First-principles data

PBEsol predicts that Ni6PdSn4 (P3m1) has a unit cell volume (11 atoms) of 162.7 Å³ and a volume per atom of 14.79 Å³.
r2SCAN predicts that GeInSi (P-3m1) has a volume of the unit cell of 1838 Å³, a number of formula units Z of 26 and a volume per atom of 23.56 Å³.
MACE-MPA-0+D3(BJ) (machine-learned potential) predicts that KNO2 (Imm2) has a volume of the conventional unit cell (8 atoms) of 150.1 Å³.
r2SCAN predicts that AlTi2W (P4/mmm) has a conventional cell volume of 64.40 Å³ and a number of atoms in the cell of 4.
PBEsol predicts that CoFe (P4/nmm) has a unit-cell volume (Z = 2) of 43.19 Å³ and a volume per atom of 10.80 Å³.
PET-MAD (a learned potential that was trained on r2SCAN), at its own relaxed structure and not DFT's predicts that strontiofluorite (F2Sr) has a volume of the unit cell of 194.6 Å³ and a number of atoms in the cell of 12.
r2SCAN gives Zn3Se2S (Cc) a cell volume of 519.1 Å³, a number of atoms in the cell of 24 and a volume per atom of 21.63 Å³.
PBE predicts that 1T-CS2Ta2 (P-3m1) has a unit cell volume (Z = 1) of 89.55 Å³ and a volume per atom of 17.91 Å³.
r2SCAN gives S5TeW3 (Pnma) a unit cell volume of 749.9 Å³ and a number of atoms in the cell of 36.
r2SCAN+rVV10 gives HgMn2Sn (C2/m) a unit cell volume (Z = 4) of 298.4 Å³ and a volume per atom of 18.65 Å³.
r2SCAN gives InPu2Rh2 (P4/mbm) a unit cell volume of 213.1 Å³, a number of formula units Z of 2 and a volume per atom of 21.31 Å³.
PET-OMat-S (machine-learned potential) gives AuCuIn8Ni2 (P422) a unit cell volume of 241.2 Å³, a number of formula units Z of 1 and a volume per atom of 20.10 Å³.
PBEsol gives In4NiSr (Cmcm) a cell volume V of 547.4 Å³ and a number of atoms in the cell of 24.
r2SCAN gives EuPuN2 (R-3m) a volume of the conventional unit cell (hexagonal axes) of 189.2 Å³, a number of atoms in the cell of 12 and a volume per atom of 15.77 Å³.
HSE06 gives ordered Sn0.3Si0.7 (I-4m2) a cell volume (20 atoms) of 479.0 Å³.
MACE-MPA-0 (machine-learned potential) predicts that CoMnPd3Pt3 (Pmm2) has a conventional cell volume of 119.8 Å³ and a number of formula units Z of 1.
PET-OMat-S (machine-learned potential) predicts that C2Si3 (R3m) has a volume of the unit cell (hexagonal axes) of 355.7 Å³, a number of atoms in the cell of 30 and a volume per atom of 11.86 Å³.
r2SCAN gives ZrP2O7 (Pa-3) a cell volume V (Z = 4) of 607.6 Å³.
PBE predicts that C6Cu (P6/mmm) has a unit cell volume of 66.07 Å³ and a number of formula units Z of 1.
r2SCAN+SOC gives Ga4NP2As (Pmm2) a unit cell volume of 146.0 Å³ and a number of atoms in the cell of 8.
PET-OMAD-S (machine-learned potential) gives GeSi2 (Imm2) a unit cell volume of 249.5 Å³, a number of atoms in the cell of 12 and a volume per atom of 20.79 Å³.
PET-OMat-S (machine-learned potential) gives Cd4Co (Ibam) a unit-cell volume of 417.4 Å³ and a number of atoms in the cell of 20.
r2SCAN predicts that NaPbAs (P42/mmc) has a cell volume (Z = 2) of 185.9 Å³.
GFN1-xTB (tight binding) gives wurtzite BAs (P63mc) a volume of the unit cell (4 atoms) of 52.26 Å³.